First-principles data

DFT-r2SCAN gives PdSbS (Pca21, No. 29) a CIELAB lightness L* of 74, an a* (CIELAB colour) of 2, a b* value of 4 and a CIELAB chroma of 4.
DFT-r2SCAN gives SrAu3Sn (I4mm) a CIELAB lightness L* of 86, an a* (CIELAB colour) of -7, a b* value of 9 and a CIELAB chroma of 11.
DFT-r2SCAN predicts that Nb3RhN (Cmcm, No. 63) has a CIELAB lightness L* of 81, an a* (CIELAB colour) of -1, a b* value of 4 and a CIELAB chroma of 4.